DFT results

We ran r2SCAN on double perovskite F6K2LiSc and found that its net moment is 0.00 μB/formula unit. We ran r2SCAN on ZrSi3 (space group Pmma) and found that its net moment is 0.00 μB/formula unit. When tetragonal AgAlS4Sn (space group No. 91) is calculated with r2SCAN, the net moment is 0.00 μB/formula unit. When tetragonal B2NiOs4Sc2W (space group No. 127) is calculated with PBEsol, the net moment is 0.00 μB/formula unit. We ran optB86b-vdW on trigonal Br6InMnV (space group No. 149) (remark: another spin order may be lower) and found that its net moment is 7.00 μB/formula unit. When monoclinic KNaNpO3 (space group No. 11) is calculated with r2SCAN, the net moment is 3.0 μB/formula unit. When hexagonal BIr2Li (space group No. 194) is calculated with r2SCAN, the net moment is 0.00 μB/formula unit. When rhombohedral CoFe2Ni (space group No. 160) is calculated with r2SCAN+rVV10 (remark: another spin order may be lower), the net moment is 8.12 μB/formula unit. When monoclinic AsCuIn2Te2 (space group No. 9) is calculated with r2SCAN, the net moment is 0.00 μB/formula unit. When hexagonal C3Nb4V (space group No. 194) is calculated with PBEsol (remark: another spin order may be lower), the net moment is 2.27 μB/formula unit. When orthorhombic K4MnNaO4 (space group No. 59) is calculated with PBE+U (remark: another spin order may be lower), the net moment is 4.0 μB/formula unit. When tetragonal Al3Fe4Ge (space group No. 123) is calculated with HSE06 (remark: doubtful: it relaxed to a cell whose proportions differ from the given one's by over 8%; other calculations of this phase find no net moment), the net moment is 5.17 μB/formula unit. We ran optPBE-vdW on monoclinic CoGe4Ir2 (space group No. 12) and found that its net moment is 0.41 μB/formula unit. We ran r2SCAN on monoclinic CCaO3 (space group No. 4) and found that its net moment is 0.00 μB/formula unit. When rhombohedral CoO12Pu3Rb2 (space group No. 166) is calculated with r2SCAN, the net moment is 3.00 μB/formula unit. We ran r2SCAN+U on tetragonal BaFe2K2MnO6 (space group No. 122) and found that its net moment is 0.00 μB/formula unit.